compound & space group & system & method & remark & result \\
\hline
C$_{8}$H$_{2}$Cl$_{4}$O$_{4}$ & No. 12 & P = 1.5 GPa & DD-r²SCANH & - & calculated E$_{g}$ (direct) 5.967 eV \\
Co$_{2}$Al$_{5}$ & No. 194 & ruthenium at the cobalt position ($\mathrm{Ru_{Co}}$) (12-fold site), site fraction 1/8 & HSE06 hybrid DFT & doubtful: it includes the strain energy of another functional's geometry & substitution energy E$_{sub}$ -1.21 eV \\
LaAlGe2 & Cmcm & - & r2SCAN meta-GGA & - & energy width ΔE of the hyperbolic window 0.18 eV; ⟨ε$_{2}$^inter⟩ (800–2500 nm) 29 \\
Mg2In3MnS8 & R-3m & at 1.5 GPa & DFT (PBEsol) & - & magnetic moment per atom 0.29 μB/atom \\
Rb3AuGe4 & Pmmn & - & r2SCAN meta-GGA & - & formation energy from the elements -0.32 eV atom⁻¹ \\
ZrNbSb & No. 62 & - & r2SCAN meta-GGA & - & density of states at the Fermi level 0.45 per eV per atom \\
SrH$_{2}$PbO$_{2}$Br$_{2}$ & No. 8 & - & HSE06 hybrid DFT & - & mean nearest-neighbour (NN) distance of bromine for a coordination number of 2 2.861 Å \\
BaCa$_{6}$Pd$_{3}$O$_{12}$ & No. 5 & - & r2SCAN meta-GGA & - & mean atomic volume 13.2 Å³/atom \\
Hf$_{3}$CoPd$_{2}$Al$_{3}$ & No. 189 & - & r2SCAN meta-GGA & - & ρλ product along the least favorable axis 43.1 ×10⁻¹⁶ Ω m² \\
Be$_{2}$Sn$_{2}$As$_{3}$P & No. 5 & - & HSE06 hybrid DFT & - & high-frequency dielectric constant 10.6; index of refraction 3.25; birefringence Δn 0.103; R (below E$_{g}$) 0.280; electronic polarizability 31.4 Å³ per formula unit \\
copper iron selenide & No. 111 & - & r2SCAN meta-GGA & - & calculated smallest valence-to-conduction band separation at the same k-point 0.87 eV \\
Li$_{4}$OBr$_{2}$ & No. 139 & (110) in-plane biaxial strain of +2% & r²SCAN-L & - & m$_{e}$* 0.46 m_e \\
cubic zirconium vanadate & No. 205 & electrons in the conduction band & r²SCAN+SOC & - & maximum S²σ/τ at 300 K 11 ×10¹⁰ W/(m K² s); maximum S²σ/τ at 600 K 28 ×10¹⁰ W/(m K² s); maximum S²σ/τ at 900 K 39 ×10¹⁰ W/(m K² s) \\
La$_{2}$Fe$_{2}$Si$_{2}$C & No. 12 & - & r2SCAN meta-GGA & - & first-neighbor distance r(Fe–C) 1.81 Å; first-neighbor distance r(Fe–Si) 2.33 Å; first-neighbor distance r(La–C) 2.74 Å \\
HfSnSe$_{3}$ & No. 11 & - & r²SCAN+rVV10 shifted to the HSE06 gap & - & calculated offset of the absorption onset above the band gap 0.21 eV; absorption threshold for vertical transitions at α = 10 μm⁻¹ 1.86 eV; α$_{dir}$(589 nm) 23 per μm; ideal solar conversion efficiency of a 0.5 micron thick PV cell without phonon-assisted absorption 6.1 % \\
BeGeP2 & I-42d & (116) surface & r²SCAN+rVV10 & - & surface energy 1.38 J m-2 \\
Y5Au & C2/m & - & r2SCAN meta-GGA & - & magnetic moment per atom 0.25 μB/atom \\
non-crystalline Hf$_{0.51}$Y$_{0.23}$Zr$_{0.15}$Si$_{0.11}$O$_{1.47}$N$_{0.28}$ & - & - & r²SCAN+rVV10 & a learned potential made the glass & density (d) 7.432 g cm⁻³; E-modulus 140.025 GPa; average cation coordination 6.060; avg. bond length 2.141 Å; energy of formation -3.332 eV atom⁻¹ \\
AlSiO$_{3}$ & No. 162 & - & vdW-DF2 & - & m$_{e}$* 0.47 m_e \\
Al$_{2}$Sn$_{2}$Se$_{5}$ & No. 12 & - & r²SCAN+SOC & - & valence-band spin splitting 0.00 meV; valence-band spin-splitting constant 0.00 eV Å; conduction band spin-splitting energy 0.00 meV; coefficient α of the linear-in-k spin splitting in the conduction band 0.00 eV Å \\
ZnGa$_{2}$SiN$_{4}$ & No. 121 & - & r2SCAN meta-GGA & - & calculated smallest valence-to-conduction band separation at the same k-point 3.00 eV \\
AgAl3As2Se2 & P-4m2 & - & r2SCAN meta-GGA & - & occupied As 4p band center relative to the valence band maximum -2.84 eV; per-atom electron population of the occupied Se(4p) states 4.7; occupied Se 4p band center relative to the valence band maximum -3.04 eV \\
non-crystalline Te$_{76}$Si$_{15}$Sb$_{9}$ & - & - & r²SCAN+rVV10 & a learned potential made the glass & zero-frequency dielectric constant 25.2 \\
Na$_{3}$H$_{2}$F & No. 71 & - & HSE06 hybrid DFT & - & calculated band gap E$_{g}$ 4.85 eV \\